| Compound | Space group | Method | Result |
|---|---|---|---|
| Rb2UI2Cl4 | I4/mmm | r²SCAN+U | energy above the hull (EAH) 15 meV atom⁻¹; density 3.91 g/cm³ |
| Ba₂VO₇P | Cm | r2SCAN meta-GGA | energy above the hull (EAH) 74 meV atom⁻¹; cohesive energy (E_coh) 5.87 eV per atom; density 4.05 g/cm³ |
| UCsCl₆ | R3̄m | r²SCAN+U | energy above the hull (EAH) 22 meV atom⁻¹; density 3.36 g/cm³ |
| Ti₂BaF₁₁ | Ima2 | r2SCAN meta-GGA | energy above the hull (EAH) 84 meV atom⁻¹; cohesive energy (E_coh) 4.99 eV per atom; density 2.99 g/cm³ |